Calculated properties

According to r²SCAN, monoclinic N₄ScTi₂Zr (P2/m, monoclinic) has an elastic constant (C11) of 506 GPa, an elastic constant (C12) of 139 GPa, an elastic constant (C13) of 153 GPa, an elastic constant (C22) of 487 GPa, an elastic constant (C23) of 155 GPa and an elastic constant (C33) of 477 GPa.
According to HSE, triclinic AgF₆Ti (01-1) (P-1, triclinic) (outermost layer F, subsurface 2 F, from the bulk band edges) has a surface electron affinity of 7.32 eV.
According to r²SCAN, ZnGeO3 (Pmma) has a field gradient Vzz (Zn) of 14.9 ×10²¹ V/m², a field gradient's asymmetry (Zn) of 0.05, a quadrupole coupling size (Zn) of 43.9 MHz, a highest NQR line (Zn) of 13.2 MHz, a field gradient Vzz (Ge) of -6.20 ×10²¹ V/m² and a field gradient's asymmetry (Ge) of 0.34.
According to r²SCAN, Ni5Ge (C2/m) has a density of states within about 0.4 eV of the Fermi level of 1.034 states/eV per atom, a spin polarisation near the Fermi level of -48.42 % and a largest spin moment on one atom of 0.544 μB.